Calculated properties

LaHfNbO5 (R-3m) was studied in r2SCAN meta-GGA, where its formation energy equals -3.21 eV per atom.
Within r2SCAN meta-GGA, BiNi2InO6 (R3) is found to have a shear modulus of 73 GPa and a Young's modulus of 190 GPa.
Ni₂O₆SbSc (R3, #146) (biaxial ε∥ = -0.5%, (112̄0) plane) was studied in r2SCAN meta-GGA (remark: not the ground state), where its lowest optical phonon at the zone centre (negative if imaginary) equals 177.7 cm⁻¹.
Hf₃NiO (Cmcm, #63) was studied in PET-OMat-S (machine-learned potential), where its volume equals 15.6 Å³ per atom.
Tm_{Al} in B1 AlN was studied in HSE06 hybrid DFT (remark: 4f levels left out), where its transition level above valence band (0/-1) equals 5.66 eV and its transition level below conduction band (0/-1) equals 0.39 eV.
Within r2SCAN meta-GGA, CrMnTaTi (F4̄3m, #216) is found to have a unscreened plasma energy of free electrons of 5.50 eV, a lowest plasmon of 10.51 eV, a sunlight absorbed by an opaque piece of 45 %, a daylight through a 10 nm film of 16 % and a mean interband ε2 from 800 to 2500 nm of 15.
Within r2SCAN+U+rVV10, Fe2ZrI8 (C2/m) is found to have a distance to the next valence band of its spin of 0.00 eV.
AuIn₃Y₂ (Pmm2, #25) was studied in r2SCAN meta-GGA, where its states at the Fermi level equals 0.52 per eV per atom.
Conduction electrons in orthorhombic HfO₃Sr (Pnma, #62) was studied in r2SCAN + spin-orbit coupling, where its highest power factor over relaxation time (300 K) equals 7.8 ×10¹⁰ W/(m K² s), its highest power factor over relaxation time (600 K) equals 29 ×10¹⁰ W/(m K² s) and its highest power factor over relaxation time (900 K) equals 57 ×10¹⁰ W/(m K² s).
BaCu₉Ge₄ (I4/mcm, #140) was studied in r2SCAN meta-GGA, where its resistivity times mean free path along worst axis equals 36.2 ×10⁻¹⁶ Ω m².
Within r2SCAN meta-GGA, Ca₃Fe₂Ge₄ (C2/m, #12) is found to have a bulk modulus of 60 GPa.
Se_Si at the abrupt SiO₂/Si(110) interface (1.59·10¹⁴ at./cm²) was studied in r2SCAN meta-GGA (remark: another sort of site lies lower; energies inside the oxide are probably several eV too high; an idealized interface; this method failed its lab check), where its energy relative to the main interface site (in place of Si, in the interior of SiO2) equals 7.92 eV and its energy relative to the main interface site (in place of O, in the interior of SiO2) equals -0.97 eV.
Ga₃RhY₄ (Pmm2, #25) was studied in r2SCAN meta-GGA (remark: the magnetic order is undecided), where its magnetic moment equals 0.10 μB per atom.
Within mTASK, La2FeAlO6 (P4/mmm) is found to have a magnetic moment of 0.50 μB per atom.
Within r2SCAN meta-GGA, Y3Ag (Pnma) is found to have a reflectance (450 nm) of 56 %, a reflectance (550 nm) of 57 %, a reflectance (633 nm) of 57 % and a reflectance (650 nm) of 57 %.
Within DFT (PBEsol), Al₅As₃P₂ (I4̄m2, #119) is found to have a static dielectric constant of 11.2.
AlCo₃ (P4/mmm, #123) was studied in HSE06 hybrid DFT, where its density of states within about 0.2 eV of the Fermi level equals 0.260 states/eV per atom, its spin polarisation near the Fermi level equals -4.84 % and its largest spin moment on one atom equals 2.252 μB.
Holes in the valence band of paraelectric ISSb was studied in HSE06 + spin-orbit coupling, where its Seebeck coefficient at 900 K (doping 1e+18 per cm³) equals 765 μV/K, its Seebeck coefficient at 900 K (doping 1e+19 per cm³) equals 567 μV/K, its Seebeck coefficient at 900 K (doping 1e+20 per cm³) equals 370 μV/K and its Seebeck coefficient at 900 K (doping 1e+21 per cm³) equals 183 μV/K.
The Cl_{O}–Mg_{Al} center in alpha-Al₂O₃ was studied in HSE06 hybrid DFT, where its net spin moment (charge +2) equals 2 μB and its net spin moment (charge 0) equals 0 μB.
A (100)-oriented surface of Ge₂Mg₂PdZn (P4̄m2, #115) was studied in r2SCAN meta-GGA, where its work function equals 3.89 eV.
MoRh2Al3 (P4/mmm) was studied in PET-MAD-S 1.6 (machine-learned potential), where its formation energy equals -0.80 eV per atom.
La₂MgO₆Pd (R3̄, #148) was studied in r2SCAN meta-GGA, where its quadrupole coupling size (Mg) equals 1.86 MHz, its highest NQR line (Mg) equals 0.559 MHz, its field gradient Vzz (O) equals 10.4 ×10²¹ V/m², its field gradient's asymmetry (O) equals 0.17, its quadrupole coupling size (O) equals 6.42 MHz and its highest NQR line (O) equals 1.92 MHz.
Cr₂Na₂S₆Si (C2/m, #12) was studied in r2SCAN shifted to the HSE06 gap, where its refractive index at 589 nm (perpendicular to the ab plane) equals 2.41, its refractive index at 589 nm (along b) equals 2.84 and its refractive index at 589 nm (along a) equals 2.86.
La on Ca's site next to La on Ca's site in CaF2 (Fm-3m) was studied in r2SCAN meta-GGA, where its transition level above valence band (+2/+1) equals 6.39 eV and its transition level above valence band (+1/0) equals 6.77 eV.